First-principles data

SCAN predicts that cubic HfIr3H (space group Pm-3m) has a net magnetic moment μ of 0.00 μ_B/atom. r2SCAN meta-GGA gives triclinic Ba2Co2Ge2N (space group P-1) a net magnetic moment μ of 0.00 μ_B/atom. HSE06+D3(BJ) gives a sheet of monoclinic ordered VSnS1.5Se2.5 (space group Cm) (N = 2 layers) a net magnetic moment μ of 0.17 μ_B/atom. r2SCAN+U gives monoclinic NiHf2O5 (space group Pc) a net magnetic moment μ of 0.00 μ_B/atom.